Simulation summary

CaGe<sub>2</sub>RhY (C2/m) was studied in DFT-r2SCAN, where its reflectance (450 nm) equals 46 %, its reflectance (550 nm) equals 43 %, its reflectance (633 nm) equals 47 % and its reflectance (650 nm) equals 47 %.
ScAl2 (P63/mmc) was studied in DFT-r2SCAN, where its reflectance (450 nm) equals 54 %, its reflectance (550 nm) equals 58 %, its reflectance (633 nm) equals 59 % and its reflectance (650 nm) equals 59 %.
In<sub>2</sub>MgPd<sub>4</sub>Sc (R-3m) was studied in DFT-r2SCAN, where its reflectance (450 nm) equals 43 %, its reflectance (550 nm) equals 48 %, its reflectance (633 nm) equals 51 % and its reflectance (650 nm) equals 52 %.
AgLaYZn (P4mm) was studied in DFT-r2SCAN, where its reflectance (450 nm) equals 55 %, its reflectance (550 nm) equals 52 %, its reflectance (633 nm) equals 56 % and its reflectance (650 nm) equals 56 %.
SnTe (tin monotelluride) (P6<sub>3</sub>/mmc) was studied in r2SCAN+rVV10, where its reflectance (450 nm) equals 65 %, its reflectance (550 nm) equals 65 %, its reflectance (633 nm) equals 61 % and its reflectance (650 nm) equals 61 %.
OTi<sub>6</sub> (Cmmm) was studied in DFT-r2SCAN, where its reflectance (450 nm) equals 56 %, its reflectance (550 nm) equals 59 %, its reflectance (633 nm) equals 58 % and its reflectance (650 nm) equals 58 %.
LaPt<sub>3</sub>Zn<sub>2</sub> (P6/mmm) was studied in DFT-r2SCAN, where its reflectance (450 nm) equals 63 %, its reflectance (550 nm) equals 57 %, its reflectance (633 nm) equals 57 % and its reflectance (650 nm) equals 58 %.
Within DFT-r2SCAN, Mg<sub>2</sub>Ni<sub>3</sub>P (R-3m) is found to have a reflectance (450 nm) of 48 %, a reflectance (550 nm) of 57 %, a reflectance (633 nm) of 61 % and a reflectance (650 nm) of 61 %.
NiPtZr<sub>4</sub> (I422) was studied in DFT-r2SCAN, where its reflectance (450 nm) equals 55 %, its reflectance (550 nm) equals 59 %, its reflectance (633 nm) equals 62 % and its reflectance (650 nm) equals 63 %.
SrAgAu2Al2 (P-3m1) was studied in DFT-r2SCAN, where its reflectance (450 nm) equals 50 %, its reflectance (550 nm) equals 62 %, its reflectance (633 nm) equals 68 % and its reflectance (650 nm) equals 69 %.
Within DFT-r2SCAN, TaNb2Mo5 (I4/mmm) is found to have a reflectance (450 nm) of 59 %, a reflectance (550 nm) of 55 %, a reflectance (633 nm) of 58 % and a reflectance (650 nm) of 59 %.
Within DFT-r2SCAN, RhZn<sub>3</sub> (I4/mmm) is found to have a reflectance (450 nm) of 41 %, a reflectance (550 nm) of 41 %, a reflectance (633 nm) of 43 % and a reflectance (650 nm) of 45 %.